{"compound": "Ca2Al3Si", "space_group": "R-3m", "system": "(10-17) surface", "method": "r2SCAN", "surface energy per unit area [J/m^2]": 0.9}
{"compound": "D022 Al3V", "system": "+1% biaxial strain in the (110) plane", "method": "HSE06", "wavenumber of the lowest-lying optical phonon at the Brillouin zone centre (negative if imaginary) [cm-1]": 220.1}